Calculated properties

## orthorhombic Gd1 In2 Ni1 [Cmcm], (001) surface plane, top layer In, then GdNi
DFT (r2SCAN) results
site-projected magnetic moment of the outermost Gd atoms: 7.18 μ_B

## monoclinic O1 S2 Tb2 [P2₁/c]
DFT (r2SCAN) results
5d-projected electron count per Tb site in the occupied bands: 1.6
band center ε_5d − E_VBM of occupied Tb states: -3.16 eV
2p-projected electron count per O site in the occupied bands: 4.9
band center ε_2p − E_VBM of occupied O states: -3.07 eV
3p-projected electron count per S site in the occupied bands: 4.8
band center ε_3p − E_VBM of occupied S states: -1.75 eV

## NiAu6 [R-3m]
DFT (r2SCAN) results
formation energy: 0.1 eV per atom

## ZnSiAs₂(110) covered by AlInP₂(100) [zincblende (110)]
r²SCAN+rVV10 results
remark: not checked against measurements
VBO (AlInP₂ − ZnSiAs₂): -0.49 eV
CBO (AlInP₂ − ZnSiAs₂): -0.01 eV

## rhombohedral Cd2 Ir3 Zr2 [R3̄m], +2.4% strain applied along the [11̄00] axis
PET-OMat-S (machine-learned potential) results
volume per atom: 19 Å3/atom

## In2Se3-oct on GaTe
r²SCAN+rVV10 results
interlayer binding energy: 12.86 meV/Å^2
interlayer distance: 3.652 angstrom
interface dipole (ID): 0.401 eV

## O₀.₆₆₆₇Zr₀.₁₆₆₇Si₀.₁₆₆₇ glass, W at the Zr position, site average
hybrid DFT (HSE06) results
remark: this method failed its lab check; a learned potential made the glass
Anderson effective correlation energy U for the +1 charge state: 0.96 eV
Anderson effective correlation energy U for the 0 charge state: 0.91 eV

## Rb4PuO5 [I4/m]
r²SCAN+U results
energy above the convex hull: 6 meV atom⁻¹
density ρ: 4.73 g cm⁻³

## InHfF5 [P21/c]
DFT (r2SCAN) results
remark: has imaginary modes; without LO-TO splitting
highest optical phonon frequency at Γ: 636 cm-1

## cubic In7 Ni3 [Im3̄m]
DFT (r2SCAN) results
shear modulus G: 47.8 GPa
Young's modulus E: 121 GPa
Poisson ratio (ν): 0.27
density ρ: 8.39 g cm⁻³
K: 87.8 GPa
universal anisotropy: 0.17

## monoclinic Co5 Cu1 [C2/m]
DFT (PBEsol) results
mean distance between the copper site and the 12 closest atoms: 2.479 angstrom

## rhombohedral ordered LiMg₀.₅Hg₂Cd₀.₅ [R3̄m]
DFT (r2SCAN) results
absorption cross section per particle volume (C_abs/V) for a small sphere immersed in water, 400 to 700 nm: 9.0 μm²/μm³
absorption cross section per particle volume (C_abs/V) for a small sphere immersed in water, 700 to 1350 nm: 1.5 μm²/μm³